* erbium in P6<sub>3</sub>/mmc: OFR2 unit-cell volume 59.98 Å³, number of atoms in the cell 2
* Mg6AlSn in P4/mmm: r2SCAN cell volume V (8 atoms) 170.5 Å³
* BaAg2SiS4 in I222: r²SCAN+rVV10 conventional cell volume (Z = 2) 362.4 Å³
* SrMg<sub>2</sub>InSn in I4mm: r2SCAN unit cell volume 279.5 Å³, number of atoms in the cell 10, volume per atom 27.95 Å³
* PbSi<sub>5</sub>Ge<sub>6</sub> in C2: PBEsol unit cell volume (Z = 2) 542.2 Å³
* PVS<sub>2</sub>Se<sub>2</sub> in P3m1: PBE+D3(BJ) unit cell volume 110.3 Å³, number of formula units Z 1
* CsNa<sub>2</sub>Au<sub>3</sub> in P4/mmm: PET-OMat-S (machine-learned potential) cell volume 166.4 Å³, number of atoms in the cell 6
* In<sub>3</sub>GaP<sub>4</sub> in Cmmm: PBEsol unit cell volume (16 atoms) 310.2 Å³